{"compound": "bcc V", "expt.": "plasma energy 5.29 eV (from infrared Drude fit, optical)", "method": "revPBE", "density of states within about 0.2 eV of the Fermi level [states/eV per atom]": 1.710, "mean Fermi velocity [10⁵ m/s]": 4.084, "Drude plasma energy (mean over directions) [eV]": 8.392, "resistivity times mean free path, ρλ (mean over directions) [10⁻¹⁶ Ω m²]": 3.378}
{"compound": "Sn2Rb2O3", "space_group": "R-3m, No. 166", "method": "DFT-PBE", "density [g/cm³]": 4.40, "energy above competing phases [meV/atom]": -64, "cohesive energy [eV/atom]": 3.88}
{"compound": "FeMgLiF6", "space_group": "P-31c, No. 163", "method": "DFT-r2SCAN", "volume [Å³/atom]": 10.3}
{"compound": "TaK2SbO6", "space_group": "Fm-3m, No. 225", "system": "temperature: 300, grain: 20", "method": "DFT-r2SCAN", "lattice thermal conductivity in its best direction at 300 K by the Boltzmann equation in r2SCAN [W/(m K)]": 18.24, "mean lattice thermal conductivity with one isotope of each element at 300 K by the Boltzmann equation in r2SCAN [W/(m K)]": 18.42, "share of the heat-carrying phonons' scattering that is by four-phonon collisions at 300 K by the Boltzmann equation in r2SCAN [%]": 8, "free path beyond which half of the heat is carried at 300 K by the Boltzmann equation in r2SCAN [nm]": 39.8}